{"formula": "Ra₂PBr", "sg": "R3̄m, #166", "xc": "r2SCAN+rVV10", "magnitude of CQ(Br) [MHz]": 9.51, "max. NQR freq. (Br) [MHz]": 4.75}
{"formula": "RbGaSnF₆", "sg": "P3, #143", "xc": "r²SCAN", "magnitude of CQ(Ga) [MHz]": 12.7, "max. NQR freq. (Ga) [MHz]": 6.35, "electric field gradient Vzz at Sn [×10²¹ V/m²]": -12.9, "tin electric field gradient (EFG) asymmetry parameter": 0.00}
{"formula": "paracostibite (CoSbS)", "xc": "r²SCAN", "magnitude of CQ(Sb) [MHz]": 473, "max. NQR freq. (Sb) [MHz]": 141, "electric field gradient Vzz at S [×10²¹ V/m²]": 4.83, "sulfur electric field gradient (EFG) asymmetry parameter": 0.44, "magnitude of CQ(S) [MHz]": 8.10, "max. NQR freq. (S) [MHz]": 4.18}
{"formula": "Mo₂Co", "sg": "I4/mcm, #140", "xc": "r²SCAN", "magnitude of CQ(Co) [MHz]": 10.3, "max. NQR freq. (Co) [MHz]": 2.21}